PBEsol predicts that CuSn3 (P63/mmc) has a cell volume V of 189.2 Å³, a number of formula units Z of 2 and a volume per atom of 23.65 Å³.
r²SCAN predicts that Y$_6$Sr$_7$SF$_{30}$ (R-3) has a cell volume V (hexagonal axes) of 1777 Å³ and a number of atoms in the cell of 132.
GFN1-xTB (tight binding) predicts that SiSn (P3m1) has a cell volume V of 275.0 Å³ and a number of formula units Z of 5.
r²SCAN predicts that In$_3$Zr$_2$Sc$_3$ (P6$_3$/mcm) has a cell volume V (Z = 2) of 380.5 Å³ and a volume per atom of 23.78 Å³.
MACE-MPA-0 (machine-learned potential) gives CsCl-type CaHg (Pm-3m) a cell volume V (Z = 1) of 55.02 Å³.
PBEsol gives Co$_5$PdGeSi$_5$ (Pmm2) a cell volume V (12 atoms) of 139.8 Å³.
r²SCAN gives RaSc2O4 (Pnma) a cell volume V of 389.5 Å³ and a number of atoms in the cell of 28.
r²SCAN predicts that SnAu$_2$Li (Fm-3m) has a cell volume V (16 atoms) of 289.4 Å³.
PBE+D3(BJ) predicts that ordered In$_{0.25}$Ga$_{0.75}$Se$_{0.75}$S$_{0.25}$ (P3m1) has a cell volume V (8 atoms) of 199.9 Å³ and a volume per atom of 24.99 Å³.
r²SCAN predicts that AlMg$_2$BO$_4$F$_2$ (Pnma) has a cell volume V (40 atoms) of 359.6 Å³.
r²SCAN predicts that Ca3C3Te (P-6m2) has a cell volume V (7 atoms) of 143.2 Å³.
PBEsol predicts that NbW (Cmm2) has a cell volume V of 263.3 Å³, a number of atoms in the cell of 16 and a volume per atom of 16.45 Å³.
PBE gives B1-MoN (Fm-3m) a cell volume V of 81.32 Å³, a number of formula units Z of 4 and a volume per atom of 10.17 Å³.
r2SCAN+U predicts that SmCrO3 (Pnma) has a cell volume V (Z = 4) of 226.4 Å³ and a volume per atom of 11.32 Å³.
r²SCAN predicts that Ga$_8$Mg$_3$ (Immm) has a cell volume V (Z = 2) of 427.2 Å³.
r²SCAN gives Cr2Mn (I4/mmm) a cell volume V of 83.16 Å³, a number of formula units Z of 2 and a volume per atom of 13.86 Å³.
PET-OMat-S (machine-learned potential) gives ZnPtRhTi (I-4m2) a cell volume V (8 atoms) of 117.1 Å³ and a volume per atom of 14.64 Å³.
HSE06 gives ReO3-type UO$_3$ a cell volume V of 69.31 Å³ and a number of atoms in the cell of 4.
r2SCAN+SOC predicts that Ga$_7$P$_2$As$_4$Sb (R3m) has a cell volume V (hexagonal axes, 42 atoms) of 959.3 Å³.
r²SCAN gives HfSrN$_2$ (P4/nmm) a cell volume V (Z = 2) of 132.9 Å³.
PBEsol+D3 gives ordered Mg$_{0.5}$Zn$_{0.5}$Cl$_2$ (P2/m) a cell volume V of 124.7 Å³ and a number of atoms in the cell of 6.
N12 predicts that Al$_2$Ru (I4/mmm) has a cell volume V (Z = 2) of 81.96 Å³.
r²SCAN gives Ti$_2$HfZr$_3$Ge$_2$P (Amm2) a cell volume V (18 atoms) of 325.4 Å³ and a volume per atom of 18.08 Å³.
WC predicts that zinc-blende GeC has a cell volume V of 97.27 Å³ and a number of formula units Z of 4.